r²SCAN predicts that Ti3Ni2Rh (P4/mmm) has a reflectance (450 nm) of 50 %, a reflectance (550 nm) of 39 %, a reflectance (633 nm) of 38 % and a reflectance (650 nm) of 40 %. r2SCAN+U predicts that CrHf2O6 (P-1) has a calculated least direct gap of 0.30 eV and a calculated band gap with spin-orbit coupling of 0.29 eV. r²SCAN gives Rb6Si10O23 (Amm2) an electron Frohlich coupling of 3.81, an electron polaron binding of 162 meV, an electron polaron mass of 1.1 m_e, a hole Frohlich coupling of 19.2 and a mean longitudinal polar phonon of 40 meV. r²SCAN predicts that Ca2Cu4ZnGe3 (P-4m2) has a shear modulus of 38.6 GPa, a Young's modulus of 101 GPa, a Poisson ratio of 0.31, a density of 6.00 g/cm³, a hydrostatic bulk modulus of 85.9 GPa and a universal anisotropy index of 0.51. r²SCAN predicts that Pd15PtZn4 (P4/mmm) has a mean Bader basin volume (Pd) of 15.4 Å³, a mean Bader basin volume (Pt) of 16.9 Å³ and a mean Bader basin volume (Zn) of 11.1 Å³. r²SCAN gives LaAc(BO3)2 (C2/c) a nearest neighbours (B–O) of 1.37 Å, a nearest neighbours (La–O) of 2.42 Å and a nearest neighbours (Ac–O) of 2.58 Å. r²SCAN gives Sc3Pd12Sb (P4/mmm) a formation energy of -0.75 eV/atom. r²SCAN gives the (110) facet of Gd2Au2Sn (P4/mbm) (top layer a half layer of Gd, then 2 Sn) a work function of 3.87 eV. HSE06 predicts that the H_{i} defect in SrGa2As2O7 (R32) (remark: The perfect crystal gains by a distortion that a defect or a carrier set off in another calculation, so it is probably unstable at 0 K, and these numbers are for the undistorted form) has a transition level above valence band (+1/-1) of 3.49 eV and a transition level below conduction band (+1/-1) of 1.89 eV. r²SCAN gives CaPtGaSn (C2/m) a mean interband ε2 from 800 to 2500 nm of 30. r²SCAN gives Nd3Ni6Si2 (Im-3m) an electrons outside the atoms per formula unit of 0.11. GW (G₀W₀@r2SCAN) gives AgHS (Pmc2_1) a calculated band gap of 2.18 eV. r²SCAN predicts that FeCo3 (Pm-3m) has an absorption of a small sphere in water (400 to 700 nm) of 16 μm²/μm³ and an absorption of a small sphere in water (700 to 1350 nm) of 4.2 μm²/μm³. r²SCAN gives Y2Cu5Bi (R-3m) a formation energy of -0.36 eV/atom. r²SCAN predicts that Ba3Pt2O9 (R-3c) has a site moments (Pt) of 0.46 μB. r2SCAN with spin–orbit coupling predicts that CoTe (P6_3/mmc) has an orbital moments (spins along a, Co) of 0.098 μB and an orbital moments (spins along [120], Co) of 0.082 μB. rVV10 gives Zr3S2Te4 (P3m1) a formation energy of -1.12 eV/atom. HSE06 predicts that S on F's site in Ba2TiOF6 (Cc) (site 4a at 0.06 0.41 0.18) (remark: further charges may be stable) has a transition level above valence band (+3/+2) of 2.26 eV, a transition level below conduction band (+3/+2) of 3.60 eV, a transition level above valence band (+2/+1) of 2.38 eV, a transition level below conduction band (+2/+1) of 3.48 eV, a transition level above valence band (+1/-1) of 3.66 eV and a transition level below conduction band (+1/-1) of 2.20 eV. r2SCAN with HSE06 band edges predicts that the F_{O} defect in tetragonal SrMoO4 has a unpaired electrons (charge +1) of 0.00 and a unpaired electrons (charge 0) of 1. r²SCAN predicts that HfCuZn2 (F-43m) has a states at the Fermi level of 0.30 per eV per atom. r²SCAN gives Tl2Cu2US4 (C2/m) a sizes of spin moments (with spin-orbit coupling, U) of 1.77 μB and a net spin moment (with spin-orbit coupling) of 1.87 μB per formula unit. HSE06 gives the B_{N} defect in wurtzite AlN (P6_3mc) a transition level above valence band (-1/-2) of 3.64 eV and a transition level below conduction band (-1/-2) of 1.96 eV. r2SCAN+rVV10 with HSE06 band edges predicts that Ho on K's site in Rb2K2OI2 (I4/mmm) (remark: further charges may be stable; 4f levels left out) has a transition level above valence band (+2/+1) of 1.48 eV, a transition level below conduction band (+2/+1) of 0.96 eV and a transition level above valence band (+1/0) of 2.21 eV. r²SCAN predicts that LaGd15Bi16O48 (R3) has a density of 8.60 g/cm³, an energy above competing phases of 83 meV/atom and a cohesive energy of 5.42 eV/atom.